Crystal, Symmetry, System, Functional, Remark, Calculated bandgap [eV]
alpha-ThCl4(100) slab, -, 6.4 Å slab, HISS, "doubtful: the cells may differ in a second way, such as a distortion that only some of them made, so their differences needn't come from the stated change", 6.63
pyrochlore Y2V2O7, -, -, HSE06 hybrid DFT, -, 2.03
ordered ZrTe0.75S0.25, Pm, -, r2SCAN meta-GGA, -, 0.00
RbYMo2O8, P-3m1, -, HSE06 hybrid DFT, -, 5.55